Calculated properties

Ca<sub>3</sub>LaFe<sub>8</sub>As<sub>8</sub> in #123, (001) face, slab: large / learned potential, on a structure that it relaxed and DFT didn't / adsorption energy of H by a learned potential, on a structure that it relaxed and DFT didn't: 0.41 eV / adsorption energy of CO by a learned potential, on a structure that it relaxed and DFT didn't: -0.40 eV / adsorption energy of H less that of CO by a learned potential, on a structure that it relaxed and DFT didn't: 0.81 eV